When HfZr$_2$Co$_2$Pd$_2$As$_4$ in Pm is calculated with r2SCAN, the total magnetic moment per formula unit is 0.00 Bohr magnetons.
When VOF in P4$_1$2$_1$2 is calculated with LDA, the magnetic moment per formula unit is 2.00 μB.
When Ni$_5$PtAl$_2$ in I4/mmm is calculated with r2SCAN (remark: another spin order may be lower), the net moment per formula unit is 1.82 μB.
When Sc$_2$CCl in P6$_3$/mmc is calculated with r2SCAN, the total moment μ$_{tot}$ is 0.00 μB per formula unit.
We ran r2SCAN on NaMo$_3$S$_6$ in P6$_3$22 (remark: the magnetic order is undecided) and found that its magnetic moment is 0.00 μB per formula unit.
When ScAm$_6$O$_{12}$ in R-3 is calculated with r2SCAN, the total spin moment is 33.00 μB/formula unit.
We ran r²SCAN+rVV10 on GeSe3 in C2/m and found that its net moment is 0.00 μB/formula unit.
When CaMg7Zn8Si16As32 in I-4 is calculated with r²SCANh, the total spin moment is 0.00 μB/formula unit.
We ran LDA on Mn$_5$NiSnGe in Amm2 (remark: another spin order may be lower) and found that its total magnetic moment per formula unit is 8.32 Bohr magnetons.
When Nb2Mn3Ni in P63/mmc is calculated with r2SCAN, the total spin moment per formula unit is 0.00 μB.
We ran r2SCAN on Ba$_4$HfTi$_3$O$_{12}$ in I4mm and found that its total moment μ$_{tot}$ is 0.00 μB per formula unit.
When tetradymite (Bi$_2$Te$_2$S) is calculated with optB86b-vdW, the net magnetic moment is 0.00 μB per formula unit.
We ran r²SCAN+rVV10 on PtIn$_6$Ga$_2$O$_8$ in Fm-3m and found that its net magnetic moment is 0.00 μB/formula unit.
When BaCa$_2$GeF$_2$ in P-3m1 is calculated with r2SCAN, the total magnetic moment is 0.00 μB/formula unit.
We ran PBEsol on Cs2IrCl4IBr in I4mm (remark: another spin order may be lower) and found that its total spin moment is 0.93 μB/formula unit.
When Na$_2$TiCrS$_4$ in P2/m is calculated with mBEEF (remark: doubtful: the cell isn't fully relaxed; another spin order may be lower), the net magnetic moment is 4.0 μB/formula unit.
We ran PBEsol+SOC on Rb$_3$RhO$_4$ in I4/mmm (remark: other calculations of this phase find no net moment) and found that its total magnetic moment is 1.96 μB per formula unit.
We ran vdW-DF-cx on pyrochlore Y$_2$Mn$_2$O$_7$ and found that its total magnetic moment is 6.00 μB per formula unit.
We ran revPBE+D3 on C15 NbCo2 in Fd-3m and found that its net moment per formula unit is 0.00 μB.
We ran r2SCAN on InGaO2 in I-4m2 and found that its net magnetic moment is 0.00 μB per formula unit.
When Ba20O19(O2) in I4/m is calculated with r2SCAN, the total spin moment is 0.00 μB per formula unit.
We ran vdW-DF-cx on RhZn$_6$ in Cmmm and found that its magnetic moment per formula unit is 0.00 μB.
We ran r²SCAN+rVV10 on Hf$_2$MnFeRu$_4$ in I4/mmm (remark: another spin order may be lower) and found that its magnetic moment per formula unit is 7.58 μB.
We ran r²SCAN+rVV10 on MgCdBiSb3 in P1 and found that its total spin moment is 0.00 μB/formula unit.